| compound | space group | theory | remark | result |
|---|---|---|---|---|
| PbFe$_{3}$(P$_{2}$O$_{7}$)$_{2}$ | P2$_{1}$/c | r2SCAN+U | - | stiffness coefficient c$_{44}$ 50.7 GPa; stiffness coefficient c$_{55}$ 52.5 GPa; stiffness coefficient c$_{66}$ 46.7 GPa; stiffness coefficient c$_{15}$ -0.8 GPa; stiffness coefficient c$_{25}$ 8.4 GPa; stiffness coefficient c$_{35}$ 9.0 GPa |
| La$_{2}$Pd$_{3}$PtAl$_{4}$ | P$\bar{4}$m2 | r2SCAN meta-GGA | elastically unstable | stiffness coefficient c$_{11}$ 149 GPa; stiffness coefficient c$_{12}$ 72.1 GPa; stiffness coefficient c$_{13}$ 96.0 GPa; stiffness coefficient c$_{33}$ 138 GPa; stiffness coefficient c$_{44}$ 34.4 GPa; stiffness coefficient c$_{66}$ -3.2 GPa |
| TaO(PO$_{4}$) | Pnma | r2SCAN meta-GGA | - | stiffness coefficient c$_{11}$ 281 GPa; stiffness coefficient c$_{12}$ 105 GPa; stiffness coefficient c$_{13}$ 129 GPa; stiffness coefficient c$_{22}$ 245 GPa; stiffness coefficient c$_{23}$ 121 GPa; stiffness coefficient c$_{33}$ 224 GPa |
| BaIn$_{4}$Ga | Cmcm | r2SCAN meta-GGA | - | stiffness coefficient c$_{11}$ 50.3 GPa; stiffness coefficient c$_{12}$ 31.2 GPa; stiffness coefficient c$_{13}$ 35.5 GPa; stiffness coefficient c$_{22}$ 63.0 GPa; stiffness coefficient c$_{23}$ 24.5 GPa; stiffness coefficient c$_{33}$ 50.7 GPa |
| Ag5BiSe4 | C2/m | r2SCAN meta-GGA | elastically unstable | stiffness coefficient c$_{44}$ 6.7 GPa; stiffness coefficient c$_{55}$ 12.0 GPa; stiffness coefficient c$_{66}$ -2.4 GPa; stiffness coefficient c$_{15}$ -1.7 GPa; stiffness coefficient c$_{25}$ -4.6 GPa; stiffness coefficient c$_{35}$ -4.3 GPa |
| ScZrSe | Cmcm | r2SCAN meta-GGA | - | stiffness coefficient c$_{11}$ 160 GPa; stiffness coefficient c$_{12}$ 66.9 GPa; stiffness coefficient c$_{13}$ 21.4 GPa; stiffness coefficient c$_{22}$ 175 GPa; stiffness coefficient c$_{23}$ 45.4 GPa; stiffness coefficient c$_{33}$ 200 GPa |
| CaHf$_{2}$Zr$_{3}$N$_{6}$ | C2/m | r2SCAN meta-GGA | - | stiffness coefficient c$_{11}$ 509 GPa; stiffness coefficient c$_{12}$ 104 GPa; stiffness coefficient c$_{13}$ 108 GPa; stiffness coefficient c$_{22}$ 463 GPa; stiffness coefficient c$_{23}$ 160 GPa; stiffness coefficient c$_{33}$ 437 GPa |
| Ca$_{2}$ZrSi$_{4}$O$_{12}$ | P2$_{1}$/m | r2SCAN meta-GGA | - | stiffness coefficient c$_{46}$ 0.7 GPa |
| La2Ni3 | Cmce | r2SCAN meta-GGA | elastically unstable | stiffness coefficient c$_{44}$ 11.0 GPa; stiffness coefficient c$_{55}$ 35.0 GPa; stiffness coefficient c$_{66}$ -4.6 GPa |
| NiRh$_{5}$Zn$_{4}$ | P4/mmm | r2SCAN meta-GGA | - | stiffness coefficient c$_{11}$ 259 GPa; stiffness coefficient c$_{12}$ 170 GPa; stiffness coefficient c$_{13}$ 170 GPa; stiffness coefficient c$_{33}$ 261 GPa; stiffness coefficient c$_{44}$ 120 GPa; stiffness coefficient c$_{66}$ 122 GPa |
| La$_{2}$AlP$_{3}$ | C2/c | r2SCAN meta-GGA | - | stiffness coefficient c$_{46}$ 1.8 GPa |
| Ba$_{2}$Ag$_{4}$Zn$_{3}$Al | P$\bar{4}$m2 | r2SCAN meta-GGA | - | stiffness coefficient c$_{11}$ 82.6 GPa; stiffness coefficient c$_{12}$ 24.9 GPa; stiffness coefficient c$_{13}$ 47.9 GPa; stiffness coefficient c$_{33}$ 61.5 GPa; stiffness coefficient c$_{44}$ 20.5 GPa; stiffness coefficient c$_{66}$ 1.7 GPa |
| La$_{2}$CrRh$_{3}$As$_{4}$ | P$\bar{4}$m2 | r2SCAN meta-GGA | - | stiffness coefficient c$_{11}$ 182 GPa; stiffness coefficient c$_{12}$ 86.2 GPa; stiffness coefficient c$_{13}$ 97.1 GPa; stiffness coefficient c$_{33}$ 182 GPa; stiffness coefficient c$_{44}$ 62.9 GPa; stiffness coefficient c$_{66}$ 45.4 GPa |
| Sc$_{2}$CoZn | P4/mmm | r2SCAN meta-GGA | - | stiffness coefficient c$_{11}$ 150 GPa; stiffness coefficient c$_{12}$ 56.5 GPa; stiffness coefficient c$_{13}$ 64.0 GPa; stiffness coefficient c$_{33}$ 126 GPa; stiffness coefficient c$_{44}$ 66.8 GPa; stiffness coefficient c$_{66}$ 60.3 GPa |
| C$_{10}$H$_{7}$F$_{3}$O$_{3}$ | P$\bar{1}$ | r2SCAN+rVV10 | - | stiffness coefficient c$_{24}$ 2.9 GPa; stiffness coefficient c$_{25}$ -0.8 GPa; stiffness coefficient c$_{26}$ -1.9 GPa; stiffness coefficient c$_{34}$ 4.0 GPa; stiffness coefficient c$_{35}$ 5.7 GPa; stiffness coefficient c$_{36}$ 0.9 GPa |
| SeS | C2 | r2SCAN+rVV10 | - | stiffness coefficient c$_{11}$ 17.3 GPa; stiffness coefficient c$_{12}$ 1.7 GPa; stiffness coefficient c$_{13}$ 14.1 GPa; stiffness coefficient c$_{22}$ 32.2 GPa; stiffness coefficient c$_{23}$ -1.9 GPa; stiffness coefficient c$_{33}$ 20.5 GPa |
| MnAsTe$_{4}$ | P2/m | r2SCAN+rVV10 | - | stiffness coefficient c$_{46}$ -5.8 GPa |
| C8H6N3NaO2 | C2/c | r2SCAN+rVV10 | - | stiffness coefficient c$_{46}$ 2.1 GPa |
| Sr$_{6}$MnIn(BO$_{3}$)$_{6}$ | P$\bar{1}$ | r2SCAN+U | - | stiffness coefficient c$_{11}$ 151 GPa; stiffness coefficient c$_{12}$ 67.8 GPa; stiffness coefficient c$_{13}$ 57.1 GPa; stiffness coefficient c$_{22}$ 148 GPa; stiffness coefficient c$_{23}$ 72.7 GPa; stiffness coefficient c$_{33}$ 165 GPa |
| C$_{6}$H$_{9}$NO$_{6}$ | Cc | r2SCAN+rVV10 | - | stiffness coefficient c$_{11}$ 29.4 GPa; stiffness coefficient c$_{12}$ 26.5 GPa; stiffness coefficient c$_{13}$ 13.0 GPa; stiffness coefficient c$_{22}$ 38.1 GPa; stiffness coefficient c$_{23}$ 16.6 GPa; stiffness coefficient c$_{33}$ 30.5 GPa |
| Ca$_{2}$La$_{2}$MgTi$_{3}$O$_{12}$ | P1 | r2SCAN meta-GGA | - | stiffness coefficient c$_{11}$ 294 GPa; stiffness coefficient c$_{12}$ 94.1 GPa; stiffness coefficient c$_{13}$ 114 GPa; stiffness coefficient c$_{22}$ 244 GPa; stiffness coefficient c$_{23}$ 98.5 GPa; stiffness coefficient c$_{33}$ 296 GPa |
| B4C | Cm | r2SCAN meta-GGA | - | stiffness coefficient c$_{44}$ 216 GPa; stiffness coefficient c$_{55}$ 205 GPa; stiffness coefficient c$_{66}$ 197 GPa; stiffness coefficient c$_{15}$ -34.7 GPa; stiffness coefficient c$_{25}$ 50.1 GPa; stiffness coefficient c$_{35}$ 36.7 GPa |
| LaCu$_{4}$Au$_{8}$ | I4/mmm | r2SCAN meta-GGA | - | stiffness coefficient c$_{11}$ 205 GPa; stiffness coefficient c$_{12}$ 99.8 GPa; stiffness coefficient c$_{13}$ 103 GPa; stiffness coefficient c$_{33}$ 175 GPa; stiffness coefficient c$_{44}$ 19.9 GPa; stiffness coefficient c$_{66}$ 29.3 GPa |
| Cu$_{3}$CoS$_{4}$ | I$\bar{4}$2m | r2SCAN meta-GGA | - | stiffness coefficient c$_{11}$ 106 GPa; stiffness coefficient c$_{12}$ 78.5 GPa; stiffness coefficient c$_{13}$ 78.5 GPa; stiffness coefficient c$_{33}$ 105 GPa; stiffness coefficient c$_{44}$ 29.8 GPa; stiffness coefficient c$_{66}$ 30.1 GPa |